DFT results

AlGa3As3Sb [Pmm2]
functional: r2SCAN
cell volume: 193.7 Å³
number of atoms in the cell: 8